Calculated properties

| formula | symmetry | system | method | remark | result |
|---|---|---|---|---|---|
| BiHfSbZr | P-3m1 | - | r2SCAN+rVV10 | - | average interband ε₂ between 800 and 2500 nm 33 |
| EuAm3V4O16 | P-4m2 | - | r2SCAN | - | energy above the ground-state hull 4 meV per atom; E_coh 6.05 eV per atom; density ρ 6.55 g/cm³; E_form (SOC) -3.036 eV per atom |
| iridium tetrafluoride | Fdd2 | +1% isotropic strain within the (100) plane | optPBE-vdW | - | theoretical Eg 0.00 eV |
| NaInSe2 | R-3m | - | revPBE+D3 | - | formation energy -0.86 eV per atom |
| copper(I) phosphide | P63cm | - | r2SCAN | - | Vzz(P) 1.08 ×10²¹ V/m²; P-site field-gradient asymmetry parameter 0.81 |
| amorphous Se74In17Sn9 | - | - | r2SCAN | a learned potential made the glass | static dielectric constant ε0 16.525 |
| BeSnP2 | I-42d | Sn on Be's site | r2SCAN with HSE06 band edges | further charges may be stable | (2+/+) double donor level above the valence band 1.50 eV; (2+/+) double donor level below the conduction band 0.14 eV; (+/0) donor level above the valence band 1.61 eV; (+/0) donor level below the conduction band 0.03 eV |
| GeLi8O6 | P63cm | - | r2SCAN | - | rigidity modulus 56.7 GPa; tensile modulus 138 GPa; negative ratio of transverse to axial strain 0.22; density ρ 2.69 g/cm³; K 81.3 GPa; universal anisotropic index 0.05 |
| Ag2CsKO4 | C2 | -3% isotropic strain within the (001) plane | r2SCAN | - | lowest Γ-point phonon frequency excluding acoustic modes (imaginary reported as negative) 55.17 cm-1; mean electronic dielectric constant ε∞ 3.829; directionally averaged long-wavelength refractive index 1.957 |
| Mn2RuC6N6 | P-31m | - | r2SCAN | - | theoretical Eg 3.04 eV |
| CeFeH5 | Immm | - | r2SCAN | - | CIE L* 58; CIELAB a* 4; b* coordinate in CIELAB colour space 3; C* (CIELAB color) 5 |
| As4Cu12S13 tennantite | - | neutral As-site vacancy, in the arsenic-rich limit | r2SCAN | - | formation energy without structural relaxation 2.41 eV |
| amorphous N40O20Si40 | - | Si-on-O antisite | HSE06 | this method failed its lab check in oxides; a learned potential made the glass | standard deviation of the thermodynamic transition level ε(+2/+1) with respect to the VBM, over sites 0.86 eV; standard deviation of the thermodynamic transition level ε(+1/0) with respect to the VBM, over sites 0.76 eV; standard deviation of the thermodynamic transition level ε(0/-1) with respect to the VBM, over sites 0.43 eV; standard deviation of the thermodynamic transition level ε(-1/-2) with respect to the VBM, over sites 0.43 eV; standard deviation of the thermodynamic transition level ε(+2/0) with respect to the VBM, over sites 0.64 eV; standard deviation of the thermodynamic transition level ε(0/-2) with respect to the VBM, over sites 0.27 eV |
| (001)-oriented RuTa2 surface | I4/mmm | top layer half a plane of Ru, then Ta | r2SCAN | - | specific surface energy 2.63 J m-2 |
| CaCrIrO6 | P-31c | - | r2SCAN | - | energy above the ground-state hull 183 meV per atom; E_coh 5.12 eV per atom; density ρ 5.71 g/cm³; E_form (SOC) -1.829 eV per atom |
| LaZnSn | P63/mmc | electrons | HSE06+SOC | - | S at carrier concentration 1e+18 cm⁻³ and T = 300 K -17 uV/K; S at carrier concentration 1e+19 cm⁻³ and T = 300 K -17 uV/K; S at carrier concentration 1e+20 cm⁻³ and T = 300 K -17 uV/K; S at carrier concentration 1e+21 cm⁻³ and T = 300 K -14 uV/K |
| zinc-blende CdTe | F-43m | Ag on Cd's site next to P on Te's site | HSE06 | the host may rearrange around P_Te(+1) | Eb (isolated defects minus complex) for Fermi energy at the valence band edge 0.80 eV |
| aluminum arsenide | - | vacancy-assisted diffusion of substitutional Si on Al sites, q=-2 | r2SCAN | this method missed its lab check | energy barrier for migration in three dimensions 2.36 eV |
| AgZnAsO4 | I-4 | O vacancy, in equilibrium with the phases into which the crystal would decompose | r2SCAN with HSE06 band edges | further charges may be stable | defect formation energy at the valence band maximum (q = 0) 1.50 eV |
| anatase titanium dioxide | I41/amd | - | r2SCAN | - | optical transition energy (median) 5.888 eV |
| K3O8Tl3Zr | R-3m | - | r2SCAN | - | Vzz(Zr) 5.82 ×10²¹ V/m²; Zr-site field-gradient asymmetry parameter 0.00; absolute value of the nuclear quadrupole coupling constant of zirconium 24.8 MHz; max. NQR freq. (Zr) 7.43 MHz |
| As2Ni8V | Immm | - | PBEsol | - | formation energy -0.23 eV per atom |
| AtH4P | P4/nmm | - | HSE06 | - | theoretical Eg 4.11 eV |
| Ag2MgSe4Si | Pc | - | r2SCAN+rVV10 | - | density ρ 4.90 g/cm³; energy relative to the most stable decomposition products 30 meV per atom; E_coh 3.57 eV per atom |
| (10-10)-oriented KNa2 surface | P63/mmc | 19.0-Å-thick slab | PET-OMAD-S (machine-learned potential) | - | specific surface energy 0.14 J m-2 |
| Sc2N | I41/amd | - | BEEF-vdW | - | cell volume per atom 16.1 Å³ per atom |
| Sr13Al6Si8O | C2/m | - | HSE06 | - | theoretical Eg 0.00 eV |
| Y3CBi | P4/mbm | - | r2SCAN | - | DOS(EF) (with SOC) 0.61 per eV per atom |
| HgSbI | C2/m | - | r2SCAN+rVV10 | - | ΔE(VB1–VB2) 0.64 eV |
| Na4PuO4(OH)3·2H2O | P-1 | O 1s core level | HSE06 | - | core-electron binding energy (CEBE) measured from the VB top 527.55 eV |
| CsF12K4Pd3 | Im-3 | - | r2SCAN | - | Pd-4d N(EF) per eV per Pd atom 2.71; F-2p N(EF) per eV per F atom 0.18 |
| C12H15Cl2NO4 | P-1 | - | r2SCAN+rVV10 | - | Vzz(N) -3.14 ×10²¹ V/m²; N-site field-gradient asymmetry parameter 0.82; absolute value of the nuclear quadrupole coupling constant of nitrogen 1.55 MHz; max. NQR freq. (N) 1.48 MHz |